DFT results

At the HSE06 level, InGa2AlO6 (space group Pna2_1, #33) shows a calculated minimum vertical gap between the valence and conduction bands of 4.23 eV. At the r2SCAN level, the (0001) surface plane of Nb3C2 (space group R-3c, #167) (7.5 Å film) shows an E_vac − E_F of 4.68 eV. According to r²SCAN+rVV10, CrS2 (space group P-3m1) has an interlayer sliding barrier of 7.45 meV/Å^2 and an interlayer slip barrier (harder-to-shear interface if there are two) of 7.45 meV/Å^2. According to r²SCAN+rVV10, orthorhombic InPO4(011) on orthorhombic K2S3(010) has a shortest film–substrate distance of 2.49 Å and an interface dipole Δ of 1.57 eV. At the r2SCAN level, DyCr4Al8 (space group I4/mmm) shows a one-dimensional rms displacement of Dy atoms at 298 K of 0.074 Å, a one-dimensional rms displacement of Cr atoms at 298 K of 0.066 Å and a one-dimensional rms displacement of Al atoms at 298 K of 0.078 Å. At the r2SCAN level, MgCdZn2S4 (space group R3m, #160) (-1.2% uniaxial strain along [11-20]) shows a lowest zone-center optical phonon frequency (negative if imaginary) of 40.95 cm⁻¹, a ⟨ε_∞⟩ of 5.004 and a n_avg (long-wavelength limit, mean over directions) of 2.237. According to r2SCAN, a randomly mixed alloy of (La0.625Gd0.375)2O3 (space group P-3m1, #164) has a ΔH_f of -3.67 eV/atom. At the HSE06+BSE level, CsSbCl6 (space group R-3) (+1.2% biaxial strain in the (0001) plane) shows an E_b (lowest direct exciton) of 2.123 eV and an E_X (lowest bright state) of 1.930 eV. At the r2SCAN level, delafossite AgScO2 shows a cell volume per atom of 13.8 Å^3/atom. According to PBEsol, InGa6As5Bi2 (space group Imm2, #44) has a cell volume per atom of 25.9 Å^3/atom. At the r2SCAN level, CaTa2O6 (space group P4_2/mnm, #136) shows a hull distance of 75 meV atom⁻¹, a cohesive energy per atom of 7.11 eV/atom, a D_calc of 7.31 g/cm3 and a ΔE_f with SOC of -3.212 eV/atom. At the r2SCAN level, Al4SnO7 (space group Pmn2_1, #31) (at 600 K) shows an ω at 50% κ_ph accumulation (100 nm grains) of 67 cm⁻¹ and an ω at 90% κ_ph accumulation (100 nm grains) of 372 cm⁻¹.